Simulation summary

PtSc2S4 (space group P-1) by DFT-r2SCAN => cell volume 143.8 Å³, number of formula units Z 1
cubic intermetallic WNi2Al (space group Fm-3m) by PET-OMat-S (machine-learned potential) => cell volume (Z = 4) 206.0 Å³
tetragonal ZrS (zirconium monosulfide) (space group P4/nmm) by DFT-PBEsol => cell volume (Z = 2) 69.26 Å³
triclinic C10H14Cu2N4O8 (space group P-1) by r²SCAN+rVV10 => cell volume (Z = 2) 678.7 Å³
trigonal Mg3Zn2HgS6 (magnesium zinc mercury sulfide) (space group P3m1) by DFT-PBEsol => cell volume (12 atoms) 262.3 Å³, volume per atom 21.86 Å³
rhombohedral In2GaAlO6 (indium gallium aluminum oxide) (space group R3) by DFT (LDA) => cell volume (hexagonal axes) 318.3 Å³, number of atoms in the cell 30, volume per atom 10.61 Å³
rhombohedral Y4Bi2Te3 (yttrium bismuth telluride) (space group R-3m) by r²SCAN+rVV10 => cell volume (hexagonal axes, Z = 3) 906.7 Å³
TaNbCu3Al3 (space group P4mm) by BEEF-vdW => cell volume 120.6 Å³, number of formula units Z 1
orthorhombic intermetallic TiNb2Mo3 (space group Cmmm) by DFT-HSE06 => cell volume (12 atoms) 193.7 Å³
tetragonal Ti2NbSi2 (titanium niobium silicide) (space group P4/mbm) by MS-PBEl => cell volume (10 atoms) 154.3 Å³
orthorhombic BaSrHfTiO6 (space group Pmmm) by MACE-MPA-0 (machine-learned potential) => cell volume (10 atoms) 135.9 Å³
tetragonal intermetallic MnCo3Al4 (space group P4/mmm) by MACE-MPA-0 (machine-learned potential) => cell volume 95.64 Å³, number of atoms in the cell 8
tetragonal intermetallic PdIn4 (space group P4/nbm) by DFT (LDA) => cell volume 224.3 Å³, number of atoms in the cell 10, volume per atom 22.43 Å³
ScFeIn (space group I4mm) by DFT-PBEsol => cell volume (6 atoms) 103.0 Å³
tetragonal BaCu2P2 (barium copper phosphide) (space group I4/mmm) by DFT-PBEsol => cell volume (10 atoms) 184.3 Å³
cubic Mo (molybdenum) (space group Fm-3m) by PW91 => cell volume (4 atoms) 64.09 Å³, volume per atom 16.02 Å³
double perovskite lanthanum magnesium titanate by vdW-DF-cx => cell volume (20 atoms) 242.2 Å³
tetragonal CaMg2InO (calcium magnesium indium oxide) (space group P4/mmm) by DFT-PBEsol => cell volume 91.91 Å³, number of formula units Z 1
MgEuCoAl3 (space group Pmma) by PBE+U => cell volume (12 atoms) 231.8 Å³, volume per atom 19.32 Å³
Sb2Se3 (space group P21/c) by r²SCAN+rVV10 => cell volume (20 atoms) 573.0 Å³
C3H9Br3P2 (space group P21/c) by r²SCAN+rVV10 => cell volume 920.0 Å³, number of formula units Z 4
monoclinic C13H12ClN3O4 (space group C2/c) by r²SCAN+rVV10 => cell volume (132 atoms) 1251 Å³
monoclinic PdNb2S6 (palladium niobium sulfide) (space group C2/m) by r²SCAN+rVV10 => cell volume (18 atoms) 350.0 Å³, volume per atom 19.44 Å³
H2CdO2 (space group P-3m1) by MACE-MPA-0+D3(BJ) (machine-learned potential) => cell volume (5 atoms) 50.53 Å³, volume per atom 10.11 Å³
monoclinic Zr2MoHfSi4 (zirconium molybdenum hafnium silicide) (space group Pm) by PET-OMat-S (machine-learned potential) => cell volume 133.1 Å³, number of atoms in the cell 8
Cs4PuF7 (space group C2/m) by r²SCAN+U => cell volume (Z = 2) 643.4 Å³
orthorhombic ZrSi2 (zirconium disilicide) (space group Cmcm) by MS2 => cell volume 199.4 Å³, number of atoms in the cell 12
cubic intermetallic MoOs2Zn (space group Fm-3m) by DFT-r2SCAN => cell volume (Z = 4) 228.8 Å³
GaIn4Sb5 (space group Imm2) by DFT-PBEsol => cell volume (20 atoms) 667.4 Å³, volume per atom 33.37 Å³
orthorhombic Cs2TaBr2Cl2I2 (space group Fmmm) by optB88-vdW => cell volume (36 atoms) 1281 Å³, volume per atom 35.59 Å³
AgZr2 (space group I4/mmm) by MEAM (force field) => cell volume (Z = 2) 127.4 Å³
orthorhombic intermetallic Ta2MnVPt4 (space group Cmmm) by DFT-PBEsol => cell volume (16 atoms) 236.1 Å³, volume per atom 14.76 Å³